| crystal | method | remark | result |
|---|---|---|---|
| F-43m InSb(110) on P2/c MgWO4(010) | r2SCAN+rVV10 | - | work of separation 0.241 J m-2; shortest interfacial contact distance 3.04 angstrom; interface dipole (ID) -0.174 eV |
| rhombohedral Bi2Te3(0001) on orthorhombic BaTiO3(010) | r2SCAN+rVV10 | - | work of separation 0.33 J m-2; shortest interfacial contact distance 3.21 angstrom; interface dipole (ID) 0.19 eV |
| Fd-3m TiW(100) [bcc (100)] on Cmc21 Si2N2O(110) | r2SCAN+rVV10 | this method failed a lab check: work of separation | work of separation 2.70 J m-2 |
| hexagonal Cr2AlC(0001) on trigonal Sb2Te(0001) | r2SCAN+rVV10 | - | work of separation 2.61 J m-2; shortest interfacial contact distance 2.53 angstrom; V_CPD 0.38 eV |
| hexagonal AlB2(10-11) on tetragonal AgYTe2(101) | r2SCAN+rVV10 | this method failed a lab check: work of separation | work of separation 0.749 J m-2 |
| hexagonal LiPd(10-10) on perovskite KMgH3(110) | r2SCAN+rVV10 | this method failed a lab check: work of separation | work of separation 1.98 J m-2 |
| I4/mmm TiGa3(112) on I4/mmm MoSi2(001) | r2SCAN+rVV10 | - | work of separation 2.75 J m-2; shortest interfacial contact distance 2.41 angstrom; V_CPD -0.323 eV |
| γ′-Cu3Al(021) on cubic TiN(100), lattice match 2 | r2SCAN+rVV10 | - | work of separation 1.61 J m-2; shortest interfacial contact distance 2.07 angstrom; V_CPD 2.03 eV |